First-principles data

Q: What does DFT-r2SCAN give for Ag5Al3 (space group Fmm2, orthorhombic)?
A: The reflectance (450 nm) is 72 %, the reflectance (550 nm) is 75 %, the reflectance (633 nm) is 77 % and the reflectance (650 nm) is 77 %.

Task: estimate the DFT-r2SCAN result for TlCuHfSe3 (space group Cmcm, orthorhombic).
Answer: hole mass (along a) 0.24 m_e and hole mass (along c) 0.73 m_e

Q: What does r2SCAN+rVV10 give for Rb3Y2ZrS6 (space group C2/m, monoclinic)?
A: The reflectance (450 nm) is 18 %, the reflectance (550 nm) is 16 %, the reflectance (633 nm) is 14 % and the reflectance (650 nm) is 13 %.

Q: What does r2SCAN+rVV10 give for Rb2Tl3I5 (space group C2/m, monoclinic)?
A: The nearest neighbours (Tl–I) is 3.38 Å and the nearest neighbours (Rb–I) is 3.72 Å.

Q: What does MACE-MPA-0 (machine-learned potential) give for CoPt4Ni (space group P4/mmm, tetragonal)?
A: The volume is 14.3 Å³ per atom.

Task: estimate the r2SCAN+rVV10 result for C4H3ClO4 (space group P21/c, monoclinic).
Answer: mean Bader charge (C) 0.90 e, mean Bader charge (H) 0.49 e, mean Bader charge (O) -1.23 e and mean Bader charge (Cl) -0.15 e

Task: estimate the DFT-r2SCAN result for Hf3MnRh2 (space group P4/mmm, tetragonal).
Answer: net magnetic moment 0.00 μB per atom

Task: estimate the DFT (LDA) result for Sn_{Ge}[0] (site 5 of 6) in SnGe3 (space group P3m1, trigonal) (supercell size: 32 atoms, chemical potential limit: Sn-rich).
Answer: formation energy 0.20 eV